Crystal; Space group; System; Theory; Result; measured
CsBaVO4; Pnma, #62; (001) surface plane; r²SCAN; surface energy γ 0.44 J m-2; -
In3AlO6; R-3, #148; H(i), Δμ at the growth limit of lowest defect ΔHf; r2SCAN with HSE06 band edges; "formation energy in the +1 charge state with the Fermi level at the valence band maximum -1.58 eV; formation energy in the 0 charge state with the Fermi level at the valence band maximum 1.72 eV"; -
Sc2Ni2Rh4P; I4/mmm, #139; -; r²SCAN; "Sc 3d contribution to N(EF) in states per eV per Sc atom 0.12; Ni 3d contribution to N(EF) in states per eV per Ni atom 1.02; Rh 4d contribution to N(EF) in states per eV per Rh atom 0.72; P 3p contribution to N(EF) in states per eV per P atom 0.11"; -
AgCoRuF6; P-31c, #163; -; r2SCAN+U shifted to the HSE06 gap; "ordinary-ray index of refraction at a wavelength of 589 nm 1.68; index of refraction for c-polarized light (589 nm) 1.63"; -
Cu2S; P43212, #96; -; r²SCAN; "shear modulus 32.2 GPa; E 87.5 GPa; lateral contraction ratio ν 0.36; density 6.05 g/cm3; bulk modulus 102 GPa; elastic anisotropy index Aᵁ 0.29"; density 5.93 g/cm³ (tetragonal, quenched high-pressure form, specific gravity)
SnNi5; P-62m, #189; -; PBEsol; average volume per atom 11.7 Å^3/atom; -
NbV4Ru5; P4/mmm, #123; -; r²SCAN; "number of electrons in occupied 4d states per Nb atom 4.1; centroid of the occupied Nb 4d PDOS (EF = 0) -2.26 eV; number of electrons in occupied 3d states per V atom 3.8; centroid of the occupied V 3d PDOS (EF = 0) -2.93 eV; number of electrons in occupied 4d states per Ru atom 7.3; centroid of the occupied Ru 4d PDOS (EF = 0) -3.47 eV"; -
CaPtIn5; P4/mmm, #123; -; r²SCAN; "Im ε_inter at ħω = 3 eV 14; Im ε_inter at ħω = 5 eV 4.9"; -
Hf3Cr2In3; Immm; spins alternating (110) planes; HSE06; net magnetic moment μ 0.00 μB per atom; -
MnCoB; Pnma, #62; -; r2SCAN+SOC; spin-only magnetisation 1.85 T; -
MgAu6Al5; Cmmm; -; r²SCAN; "real part of the dielectric function at 633 nm -31; imaginary part of the relative permittivity at 633 nm 21"; -
Zn2In2S5; R3m, #160; -; r2SCAN+rVV10 and r2SCAN; average electronic contribution to the dielectric constant 7.21; -